Simulation summary

Ba2Zn3Se5 (I-4m2) | r2SCAN | cell volume 520.4 Å³ | number of formula units Z 2
Pb5S3Se2 (I4/mmm) | HSE06 | cell volume 554.5 Å³ | number of formula units Z 2
RbAgCd3Te4 (Cm) | r²SCAN+rVV10 | cell volume (Z = 2) 620.6 Å³
stannite Cu2CdSnSe4 (I-42m) | r2SCAN | cell volume 393.0 Å³ | number of formula units Z 2
Rb3CeTb2S6 (C2/m) | r²SCAN+rVV10 | cell volume (24 atoms) 671.0 Å³
NbCo5 (Cmmm) | r²SCAN+rVV10 | cell volume 139.0 Å³ | number of formula units Z 2 | volume per atom 11.59 Å³
SbAsOSeS (P21/c) | r²SCAN+D4 | cell volume 471.2 Å³ | number of formula units Z 4
Ti2NbAl2 (Cmmm) | r2SCAN | cell volume (Z = 4) 331.0 Å³